{"formula": "CaBi2Se4", "sg": "R-3m", "xc": "phonons at Γ and the response to a field (r²SCAN+rVV10)", "static permittivity, as AMSET was given it": 33.3, "polar phonon's effective energy [meV]": 21}